DFT results

r2SCAN run on ordered Cd0.5Zn0.5Te in No. 122 finished: formation energy = -0.56 eV/atom
r2SCAN+U run on Ce7Ni2O16 in I4/mmm finished: formation energy = -3.31 eV/atom
r2SCAN run on Au2 Ca4 Ge1 in No. 166 finished: formation energy = -0.71 eV/atom
r2SCAN run on B1 Gd6 Si3 in No. 38 finished: formation energy = -0.54 eV/atom
r2SCAN run on La2YInO6 in P21/c finished: formation energy = -3.27 eV/atom
r2SCAN run on Au1 Cu1 Mg3 Rh1 Y3 in No. 174 finished: formation energy = -0.54 eV/atom
r2SCAN run on C12 Ta5 Ti10 in No. 146 finished: formation energy = -0.91 eV/atom
r2SCAN+D3(BJ)-ATM run on Ca1 Cl1 O6 Tl1 in No. 149 finished: formation energy = -0.53 eV/atom
r2SCAN run on ThRu3B2 in P6/mmm finished: formation energy = -0.55 eV/atom
r2SCAN run on As2 Cs3 K1 O5 in No. 8 finished: formation energy = -1.68 eV/atom
LDA run on Pt1 W1 in No. 51 finished: formation energy = -0.28 eV/atom
r2SCAN run on CdGeAsP in Cc finished: formation energy = -0.16 eV/atom
PBEsol run on ordered Rb0.5Li0.5Br in No. 71 finished: formation energy = -1.76 eV/atom
r2SCAN run on Dy1 Li3 P2 in No. 164 finished: formation energy = -1.16 eV/atom
PBEsol run on Ba2 C1 P2 Sc2 in No. 139 finished: formation energy = -1.00 eV/atom
r2SCAN+D3(BJ) run on H4 Hf4 I4 Se1 Te3 in No. 160 finished: formation energy = -1.01 eV/atom
r2SCAN run on Co1 Ge1 Ta4 in No. 124 finished: formation energy = -0.30 eV/atom
MACE-MPA-0 (machine-learned potential) run on In2 Mg6 Pt1 in No. 189 finished: formation energy = -0.32 eV/atom
r2SCAN run on As2 Mg1 O6 Ti1 in No. 156 finished: formation energy = -2.16 eV/atom
RPA@PBEsol run on Fe2 Ta1 Zr1 in No. 123 (remark: doubtful: it includes the strain energy of another functional's geometry) finished: formation energy = -0.15 eV/atom
HSE06 run on Y5GaTe5 in C2/m finished: formation energy = -1.48 eV/atom
PBEsol run on Al7 Au3 Ho1 in No. 167 finished: formation energy = -0.55 eV/atom
r2SCAN+rVV10 run on Cs2 Li1 S4 V1 in No. 70 finished: formation energy = -1.42 eV/atom
r2SCAN run on Ni1 Rh3 V2 in No. 65 finished: formation energy = -0.38 eV/atom
optB88-vdW run on Ba1 O3 in No. 41 finished: formation energy = -1.72 eV/atom
RPA@r2SCAN run on C1 N1 Ru1 Ti1 in No. 25 finished: formation energy = -0.13 eV/atom
r2SCAN+D4 run on Al1 Ca1 Cl6 in No. 225 (remark: doubtful: it includes the strain energy of another functional's geometry) finished: formation energy = -1.73 eV/atom
r2SCAN run on Fe2 K4 O5 in No. 14 finished: formation energy = -1.64 eV/atom
TM run on RbZn2AlS4 in I-42m (remark: doubtful: it includes the strain energy of another functional's geometry) finished: formation energy = -0.88 eV/atom
vdW-DF-cx run on C3 N1 Nb4 in No. 123 (remark: doubtful: it includes the strain energy of another functional's geometry) finished: formation energy = -0.80 eV/atom
r2SCAN run on Al1 H3 K1 in No. 44 finished: formation energy = -0.24 eV/atom
WC run on Ba2MgO3 in P-3m1 finished: formation energy = -2.36 eV/atom